DFT (r2SCAN) predicts that diffusion of the Ga_B-V_B complex in zinc-blende boron nitride (charge state -3) has a migration energy (Em) for three-dimensional transport of 3.30 eV and a highest transition-state energy among solute hops of 0.76 eV. DFT (r2SCAN) gives monoclinic cadmium mercury zinc selenide Cd2Hg2ZnSe5 (space group Cm, #8) (+0.75% equibiaxial strain in (001)) a lattice parameter a of 14.29 Å, a cell parameter along the b axis of 4.304 Å, a lattice parameter c of 10.48 Å, a density of 6.462 g/cm^3, a mean NN distance of 2.584 Å and a minimum distance from Cd to its nearest neighbors of 2.649 Å. r²SCAN with HSE06 band edges predicts that Sb on Ge's site in wurtzite-stannite Cu2HgGeS4 (space group Pmn21) (in the growth that favours it most) has a midgap formation energy of 1.14 eV. hybrid DFT (HSE06) predicts that Sb-doped MoSi2(001)/Si(110) interface (Sb on Si site) (incorporated dose: 1.59x10^14 at/cm2) (remark: an idealized interface; the same calculation in r2SCAN failed its lab check) has an electron Schottky barrier height of 0.52 eV and a barrier height for hole injection from the contact of 0.63 eV. hybrid DFT (HSE06) predicts that monoclinic Fe(SO4)2 (space group C2/m, #12) has a calculated energy band gap of 1.71 eV. DFT (r2SCAN) predicts that monoclinic AgCuPO4 (space group P21/c, #14) (T/K = 300) has a median heat-carrier speed in the least thermally conductive direction of 1.1 km/s and a median lifetime of phonons carrying heat along the worst-conducting direction of 3.8 ps. DFT (r2SCAN) predicts that orthorhombic titanium gallium silicide Ti5Ga2Si2 (space group Cmce, #64) has a 3p orbital population per Si atom (occupied states) of 3.1 and an occupied Si 3p band centre relative to EF of -3.30 eV. r²SCAN+rVV10 gives a-BN:H (39 at.% B, 26 at.% N and 35 at.% H, mass density 1.960 g cm⁻³) (remark: a learned potential made the glass) a harmonic cV at 500 K of 1.74 kJ/(kg K) and a harmonic cV at 600 K of 1.96 kJ/(kg K). DFT (PBEsol) predicts that the (30-31) surface of hexagonal intermetallic LuCo3Be2 (space group P6/mmm, #191) has a WF of 4.20 eV. r²SCANh predicts that NaTaNb2O5F6 (space group C2/c) has a net magnetic moment μ of 0.00 Bohr magnetons per atom. r²SCAN+rVV10 gives Mg(10-10) (P63/mmc)/Ag2GeO3(010) (P212121) a shortest distance across the interface of 1.91 Å and an interfacial dipole of -1.26 eV. DFT (r2SCAN) gives the (101) surface of tetragonal intermetallic HfTiCu2Sn4 (space group P4mm, #99) (top layer a half-occupied layer of Sn, then CuSn) a WF of 4.62 eV. r²SCAN+U predicts that orthorhombic CoCO3 (cobaltous carbonate) (space group Pnma, #62) has an electron band mass of 15.00 m₀. r²SCAN with HSE06 band edges predicts that an arsenic-site vacancy (V_As) in tetragonal MgGa2SiAs4 (space group I-42m, #121) (under the most favorable growth conditions for the defect) has a midgap formation energy of 2.72 eV. r²SCAN+rVV10 gives Fm-3m Pt(100) on Pca21 PtGeSe(010) a shortest distance across the interface of 2.39 Å and an interfacial dipole of 0.591 eV. r²SCAN+rVV10 gives Fm-3m Pt(111) on Immm Na2PtO2(011) (remark: this method failed a lab check: work of separation) a separation work of 1.14 J m⁻².